At the OFR2 level, AlCo4GeTi2 in P4/mmm, No. 123 (remark: another spin order may be lower) shows a total spin moment of 3.00 μB/formula unit. At the r²SCAN+rVV10 level, hafnium titanium telluride (HfTi4Te10) in P-3m1, No. 164 shows a total spin moment of 0.00 μB/formula unit. According to PBE, MgTa2Rh4Ir4 intermetallic in P4/mmm, No. 123 has a total spin moment of 0.00 μB/formula unit. At the r²SCAN+rVV10 level, sodium zinc bromide (Na2ZnBr4) in I-42m, No. 121 shows a total spin moment of 0.00 μB/formula unit. At the PBE level, Cr3P2Ru3Si in P-62m, No. 189 shows a total spin moment of 0.00 μB/formula unit. According to PBEsol, Fe2B in I4/mcm has a total spin moment of 3.26 μB/formula unit. At the PBE+U level, Li2Fe2(PO4)(P2O7) in Cm shows a total spin moment of 0.00 μB/formula unit. At the r2SCAN level, hexagonal Si2V (remark: the magnetic order is undecided) shows a total spin moment of 0.19 μB/formula unit.